Calculated properties

r²SCAN+D4 run on K2NiF4-type Ca2SiO4 (I4/mmm) finished: conventional cell volume (Z = 2) = 147.0 Å³, volume per atom = 10.50 Å³
r2SCAN run on Ni3Np2As4 (Pm, #6) finished: conventional cell volume (9 atoms) = 157.2 Å³, volume per atom = 17.47 Å³